Calculated properties

Task: estimate the hybrid DFT (HSE06) result for BiCuSr (P-6m2, No. 187).
Answer: N(E) within ~0.4 eV of EF 0.139 states/eV per atom

Task: estimate the SCAN result for Zr4S3Se2Te3 (P3m1, No. 156) (in the Mo4S3Se2Te3 lattice).
Answer: N(E) within ~0.4 eV of EF 0.563 states/eV per atom

Q: What does DFT-PBEsol give for a neutral Au vacancy (site 2 of 3) in MnAu3 (Fmmm) (32-atom cell)?
A: The N(E) within ~0.4 eV of EF is 0.411 states/eV per atom, the net μ_spin per cell is 0.000 Bohr magnetons and the largest single-site spin moment (m_max) is 4.193 Bohr magnetons.

Q: What does DFT (LDA) give for Zr2Ge (I4/mcm, No. 140)?
A: The N(E) within ~0.4 eV of EF is 0.554 states/eV per atom.